DFT results

Compound & Space group & Functional & Result \\
\hline
Mn$_{2}$PN$_{3}$ & Cc & r2SCAN+rVV10 & unit cell volume 257.3 Å³; number of formula units Z 4; volume per atom 10.72 Å³ \\
CdZn$_{3}$W$_{4}$O$_{16}$ & P2 & PET-MAD-S 1.6 (machine-learned potential) & unit cell volume 272.1 Å³; number of atoms in the cell 24 \\
YZn$_{2}$Al$_{2}$ & Fmmm & DFT-r2SCAN & unit cell volume 362.8 Å³; number of formula units Z 4 \\
Pt$_{2}$Al$_{3}$ & P-3m1 & r2SCAN+rVV10 & unit cell volume (5 atoms) 79.18 Å³ \\
EuBiW$_{2}$O$_{9}$ & Pnma & PBE+U & unit cell volume 758.2 Å³; number of formula units Z 4; volume per atom 14.58 Å³ \\
Y$_{3}$Rh$_{2}$Si$_{3}$ & Cmcm & DFT-r2SCAN & unit cell volume (Z = 4) 611.8 Å³ \\
Li$_{2}$MgSnSe$_{3}$S & P1 & DFT-r2SCAN & unit cell volume 199.1 Å³; number of formula units Z 1 \\
SnZn$_{3}$Se$_{4}$ & P4/mmm & rev-vdW-DF2 & unit cell volume (Z = 1) 173.5 Å³ \\
In$_{4}$Sb$_{3}$Se & I-42m & DFT (LDA) & unit cell volume (Z = 2) 536.2 Å³ \\
platinum silicide (PtSi) & Pm-3m & RPBE & unit cell volume 29.54 Å³; number of atoms in the cell 2 \\
Zr2PdAu3Al2 & P3m1 & DFT-HSE06 & unit cell volume 144.3 Å³; number of atoms in the cell 8 \\
GaAl4As4P & I-4m2 & DFT-PBEsol & unit cell volume 447.3 Å³; number of atoms in the cell 20 \\
TiZrMoIr & F-43m & DFT-r2SCAN & unit cell volume 263.6 Å³; number of formula units Z 4; volume per atom 16.48 Å³ \\
V$_{5}$Rh$_{4}$Pt & P4/mmm & DFT-r2SCAN & unit cell volume (Z = 1) 135.8 Å³ \\
YCu$_{3}$Al$_{2}$ & P6/mmm & DFT-PBEsol & unit cell volume (6 atoms) 92.82 Å³ \\
CuPt-ordered In$_{2}$PAs & - & DFT-PBE & unit cell volume (hexagonal axes) 334.5 Å³; number of atoms in the cell 12 \\